At the HSE06 level, a sheet of CoSeBr (C2/m) (3 layers) shows a calculated band gap of 2.0 eV.

According to r²SCAN, the (10-11) surface of Ba4SrGa5Sn (P-6m2) (ending in BaGa over Ba) has an E_vac − EF of 2.3 eV.

According to r²SCAN+rVV10, Ba2PtSi (R3m) has a worst-axis ρ0λ of 63.5 ×10⁻¹⁶ Ω m².

According to r²SCAN, Rh4CoFe (P4/mmm) has an average Bader charge of Fe of 0.62 e, an average Bader charge of Co of 0.39 e and an average Bader charge of Rh of -0.25 e.

At the r²SCAN level, GaPtPdBa (R3m) shows a dNN(Pt–Ga) of 2.58 angstrom, a dNN(Pd–Ga) of 2.61 angstrom and a dNN(Ba–Pd) of 3.30 angstrom.

At the r²SCAN level, SrThN2 (R-3m) shows an enthalpy of formation of -1.5 eV per atom.

According to r²SCAN, Zr8FeIr3 (C222) has a net magnetic moment μ of 0.0 μB/atom.

According to r²SCAN, Sn6Ta6Hf (P6/mmm) has an EFG tensor eigenvalue Vzz for Hf of -9.46 ×10²¹ V/m², a quadrupole asymmetry parameter for hafnium of 0.00, a Hf NQCC (absolute value) of 771 MHz, a max. NQR freq. (Hf) of 165 MHz, an EFG tensor eigenvalue Vzz for Ta of -35.6 ×10²¹ V/m² and a quadrupole asymmetry parameter for tantalum of 0.79.

According to PBEsol, the (11-20) surface of ZnAgPdCa (R3m) (6.6-Å-thick slab) has a DOS within ~0.2 eV of EF of 0.388 states/eV per atom.

At the r²SCAN level, SrPd2P4 (Fddd) shows a plasma frequency ωp of 3.23 eV, a √⟨v_F²⟩ of 4.54 ×10⁵ m/s, a product of electrical resistivity ρ and carrier mean free path λ of 22.8 ×10⁻¹⁶ Ω m², a smallest principal plasma frequency of 2.80 eV, a Drude plasma energy (maximum over directions) of 3.56 eV and a product of bulk resistivity and mean free path (ρ0λ) along the optimal axis of 18.2 ×10⁻¹⁶ Ω m².

At the mBEEF level, an Au dopant on an Ag site (Au_{Ag}) in Ag2Mg13 (P-1) (1 out of 6) (remark: doubtful: it includes the strain energy of another functional's geometry) shows a ΔE_sub of -1.1 eV.

According to r²SCAN, ErAuSn (P63mc) has a bulk elastic modulus of 88 GPa.